formula; symmetry; case; functional; result; experimental value
In₃AsP₂; Cc, No. 9; -; r²SCAN+rVV10 and r²SCAN; "C44 28.1 GPa; C55 28.0 GPa; C66 35.6 GPa; C15 10.7 GPa; C25 -10.7 GPa; C35 -0.1 GPa"; -
MgPd2Zn3; P6/mmm; -; r²SCAN+SOC; near-Fermi-level density of states (DOS, window half-width ≈ 0.2 eV) 0.304 states/eV per atom; -
Sc2SeS2; Immm; Se 3d5/2 core level; HSE; VBM-referenced binding energy (BE) 51.88 eV; -
AgScTe2; P-3m1; -; HSE06 with spin–orbit coupling; "undoped electrical conductivity over relaxation time along the a axis at 300 K 0.00013 ×10¹⁸ per Ω m s; undoped electrical conductivity over relaxation time along the a axis at 600 K 0.053 ×10¹⁸ per Ω m s; undoped electrical conductivity over relaxation time along the a axis at 900 K 0.50 ×10¹⁸ per Ω m s; undoped electrical conductivity over relaxation time along the c axis at 300 K 3.5e-05 ×10¹⁸ per Ω m s; undoped electrical conductivity over relaxation time along the c axis at 600 K 0.015 ×10¹⁸ per Ω m s; undoped electrical conductivity over relaxation time along the c axis at 900 K 0.14 ×10¹⁸ per Ω m s"; -
TbNiGa₂; Cmcm, No. 63; -; r²SCAN; Fermi-level density of states 0.37 per eV per atom; -
CuGaO₂; Pna2₁, No. 33; -; r²SCAN; "calculated density 5.76 g/cc; energy above the convex hull of competing phases 174 meV/atom; atomization energy per atom 4.44 eV atom⁻¹"; CuGaO2 (R-3m): density 6.034 g/cm³ (X-ray)
CaIrInSn; C2/m, No. 12; -; r²SCAN; "ω_p 4.41 eV; Fermi-surface rms average of v_F 6.39 ×10⁵ m/s; product of resistivity and mean free path 16.8 ×10⁻¹⁶ Ω m²; lowest Drude plasma frequency 3.31 eV; plasma frequency along the direction where it is highest 5.17 eV; figure of merit ρλ along the optimal transport axis 12.4 ×10⁻¹⁶ Ω m²"; -
RbGe3As3; Pnma; Rb vacancy; r²SCAN+rVV10 with HSE06 band edges; "(0/-) charge transition level above the VBM 0.06 eV; (0/-) charge transition level below the CBM 1.16 eV"; -